DFT results

Formula	Space group	Method	Volume [Å³/atom]
SrCaFeTaO6	P2_1	r²SCAN	12.1